First-principles data

[HISS+SOC] TaRh (101) surface (space group P4/mmm), 18.2 Å thick film: electronic DOS in a window of about ±0.2 eV centered on the Fermi energy = 0.564 states/eV per atom